Calculated properties

| Crystal | Symmetry | Theory | Remark | Result |
|---|---|---|---|---|
| PtNi₃ | Cmmm | DFT-PBEsol | - | magnetic moment 2.16 μB per formula unit |
| K₄LiFe₃Cl₁₄ | C2/m | r2SCAN+U+rVV10 | - | magnetic moment 0.00 μB/formula unit |
| Li₂HgGeSe₄ | Pc | DFT (r2SCAN) | - | magnetic moment 0.00 μB/formula unit |
| V₂O₅ | Cc | DFT (r2SCAN) | - | magnetic moment 0.00 μB/formula unit |
| Ti₄IrCo | P4/mmm | AM05+SOC | doubtful: the run may have ended in a false, metastable or unconverged electronic or spin state | total magnetic moment per formula unit 0.00 μ_B |
| Na₃Li₂RuO₄ | C2 | hybrid DFT (HSE06) | another spin order may be lower | net moment 3.0 μB/formula unit |
| NaCeS₂ | R3̄m | hybrid DFT (HSE06) | - | net moment per formula unit 1.0 μB |
| Mg₂Ga | P6̄2c | DFT (r2SCAN) | - | total spin moment 0.00 μB per formula unit |
| Sr₂NF | Fd3̄m | DFT (r2SCAN) | - | total spin moment 0.00 μB/formula unit |
| W₂V₂Se₃Te₅ | P3m1 | BLYP | another spin order may be lower | magnetic moment 1.70 μB/formula unit |
| NiPdIn2 | C2/m | DFT (r2SCAN) | - | total magnetic moment 0.00 μB/formula unit |
| NpSe₂ | P4/nmm | hybrid DFT (HSE06) | another spin order may be lower | magnetic moment 3.92 μB/formula unit |
| GdCo₄B | P6/mmm | PBE+U | - | magnetic moment per formula unit 3.25 μB |
| Cr₂Rh₃Zn | P4/mmm | optB86b-vdW | another spin order may be lower | M_tot 5.30 μB per formula unit |
| Ga₂Te | P4/nmm | r2SCAN+rVV10 | - | magnetic moment 0.00 μB per formula unit |
| MnGa2GeN4 | Pmn21 | hybrid DFT (HSE06) | - | magnetic moment 0.00 μB per formula unit |
| 2H-WSe₂ | - | vdW-DF-cx | - | net moment per formula unit 0.00 μB |
| RePdAgIn | F4̄3m | DFT (r2SCAN) | another spin order may be lower | total magnetic moment 2.60 μB/formula unit |
| ReF₆ | P3̄1m | DFT (r2SCAN) | another spin order may be lower | magnetic moment 1.00 μB/formula unit |
| MgCoTi₂O₆ | R3 | DFT (LDA) | other calculations of this phase find no net moment | total spin moment 3.0 μB per formula unit |
| shandite Rh₃Sn₂S₂ | R3̄m | DFT (LDA) | - | net magnetic moment 0.00 μB per formula unit |
| NaCaSbTe₃ | Imm2 | DFT (r2SCAN) | - | M_tot 0.00 μB per formula unit |
| NdTiTe₃ | C2/m | HSE06+D3 | 4f moments left out; the magnetic order is undecided | magnetic moment per formula unit 0.00 μB |
| HfTi4O10 | P42/mnm | DFT (r2SCAN) | - | magnetic moment per formula unit 0.00 μB |